DFT results

Task: estimate the DFT (r2SCAN) result for La$_{2}$Ni$_{2}$Ga in P4/mbm.
Answer: imaginary dielectric function ε$_{2}$ (interband only) at 0.5 eV 79, imaginary dielectric function ε$_{2}$ (interband only) at 0.75 eV 59, imaginary dielectric function ε$_{2}$ (interband only) at 1 eV 35, imaginary dielectric function ε$_{2}$ (interband only) at 1.25 eV 28, imaginary dielectric function ε$_{2}$ (interband only) at 1.5 eV 27 and imaginary dielectric function ε$_{2}$ (interband only) at 2 eV 21

Task: estimate the DFT (r2SCAN) result for VFe$_{4}$Pt in F$\bar{4}$3m.
Answer: imaginary dielectric function ε$_{2}$ (interband only) at 0.5 eV 40, imaginary dielectric function ε$_{2}$ (interband only) at 0.75 eV 56, imaginary dielectric function ε$_{2}$ (interband only) at 1 eV 76, imaginary dielectric function ε$_{2}$ (interband only) at 1.25 eV 41, imaginary dielectric function ε$_{2}$ (interband only) at 1.5 eV 34 and imaginary dielectric function ε$_{2}$ (interband only) at 2 eV 24

Task: estimate the r2SCAN+rVV10 result for Sr$_{4}$InS$_{5}$ in I4.
Answer: imaginary dielectric function ε$_{2}$ (interband only) at 0.5 eV 0.00, imaginary dielectric function ε$_{2}$ (interband only) at 0.75 eV 0.00, imaginary dielectric function ε$_{2}$ (interband only) at 1 eV 0.00, imaginary dielectric function ε$_{2}$ (interband only) at 1.25 eV 0.00, imaginary dielectric function ε$_{2}$ (interband only) at 1.5 eV 0.00 and imaginary dielectric function ε$_{2}$ (interband only) at 2 eV 0.54

Task: estimate the DFT (r2SCAN) result for HfCu$_{9}$In$_{2}$ in R$\bar{3}$m.
Answer: imaginary dielectric function ε$_{2}$ (interband only) at 3 eV 12 and imaginary dielectric function ε$_{2}$ (interband only) at 5 eV 7.0

Task: estimate the DFT (r2SCAN) result for MgInGa2 in P4/mmm.
Answer: imaginary dielectric function ε$_{2}$ (interband only) at 3 eV 6.9 and imaginary dielectric function ε$_{2}$ (interband only) at 5 eV 1.5

Task: estimate the DFT (r2SCAN) result for Sr$_{2}$Au$_{3}$GaAl$_{4}$ in P$\bar{4}$m2.
Answer: imaginary dielectric function ε$_{2}$ (interband only) at 0.5 eV 68, imaginary dielectric function ε$_{2}$ (interband only) at 0.75 eV 34, imaginary dielectric function ε$_{2}$ (interband only) at 1 eV 33, imaginary dielectric function ε$_{2}$ (interband only) at 1.25 eV 22, imaginary dielectric function ε$_{2}$ (interband only) at 1.5 eV 20 and imaginary dielectric function ε$_{2}$ (interband only) at 2 eV 14

Task: estimate the DFT (r2SCAN) result for Pt7Zn3 in C2/m.
Answer: imaginary dielectric function ε$_{2}$ (interband only) at 0.5 eV 89, imaginary dielectric function ε$_{2}$ (interband only) at 0.75 eV 71, imaginary dielectric function ε$_{2}$ (interband only) at 1 eV 59, imaginary dielectric function ε$_{2}$ (interband only) at 1.25 eV 42, imaginary dielectric function ε$_{2}$ (interband only) at 1.5 eV 34 and imaginary dielectric function ε$_{2}$ (interband only) at 2 eV 27

Q: What does DFT (r2SCAN) give for Ta$_{3}$RhBe$_{8}$ in P3m1?
A: The imaginary dielectric function ε$_{2}$ (interband only) at 0.5 eV is 70, the imaginary dielectric function ε$_{2}$ (interband only) at 0.75 eV is 42, the imaginary dielectric function ε$_{2}$ (interband only) at 1 eV is 35, the imaginary dielectric function ε$_{2}$ (interband only) at 1.25 eV is 29, the imaginary dielectric function ε$_{2}$ (interband only) at 1.5 eV is 40 and the imaginary dielectric function ε$_{2}$ (interband only) at 2 eV is 23.

Q: What does DFT (r2SCAN) give for δ-Ni$_{5}$Ga$_{3}$?
A: The imaginary dielectric function ε$_{2}$ (interband only) at 0.5 eV is 45, the imaginary dielectric function ε$_{2}$ (interband only) at 0.75 eV is 64, the imaginary dielectric function ε$_{2}$ (interband only) at 1 eV is 47, the imaginary dielectric function ε$_{2}$ (interband only) at 1.25 eV is 43, the imaginary dielectric function ε$_{2}$ (interband only) at 1.5 eV is 33 and the imaginary dielectric function ε$_{2}$ (interband only) at 2 eV is 16.

Task: estimate the DFT (r2SCAN) result for Sr$_{2}$Ag$_{2}$In in P4/mbm.
Answer: imaginary dielectric function ε$_{2}$ (interband only) at 3 eV 6.0 and imaginary dielectric function ε$_{2}$ (interband only) at 5 eV 2.6

Q: What does DFT (r2SCAN) give for SrLaPdAg in Amm2?
A: The imaginary dielectric function ε$_{2}$ (interband only) at 3 eV is 7.9 and the imaginary dielectric function ε$_{2}$ (interband only) at 5 eV is 3.9.

Task: estimate the DFT (r2SCAN) result for SrAgIn$_{2}$ in R$\bar{3}$m.
Answer: imaginary dielectric function ε$_{2}$ (interband only) at 3 eV 15 and imaginary dielectric function ε$_{2}$ (interband only) at 5 eV 4.5

Task: estimate the DFT (r2SCAN) result for YPt$_{4}$Ga$_{6}$ in P$\bar{6}$m2.
Answer: imaginary dielectric function ε$_{2}$ (interband only) at 3 eV 11 and imaginary dielectric function ε$_{2}$ (interband only) at 5 eV 8.1

Q: What does DFT (r2SCAN) give for HfPd$_{5}$Sn in P4/mmm?
A: The imaginary dielectric function ε$_{2}$ (interband only) at 3 eV is 17 and the imaginary dielectric function ε$_{2}$ (interband only) at 5 eV is 7.9.

Q: What does DFT (r2SCAN) give for Mo2AlC in R3m?
A: The imaginary dielectric function ε$_{2}$ (interband only) at 3 eV is 12 and the imaginary dielectric function ε$_{2}$ (interband only) at 5 eV is 9.8.

Task: estimate the DFT (r2SCAN) result for LaZn$_{10}$Al$_{2}$ in Fmmm.
Answer: imaginary dielectric function ε$_{2}$ (interband only) at 0.5 eV 60, imaginary dielectric function ε$_{2}$ (interband only) at 0.75 eV 52, imaginary dielectric function ε$_{2}$ (interband only) at 1 eV 50, imaginary dielectric function ε$_{2}$ (interband only) at 1.25 eV 59, imaginary dielectric function ε$_{2}$ (interband only) at 1.5 eV 59 and imaginary dielectric function ε$_{2}$ (interband only) at 2 eV 44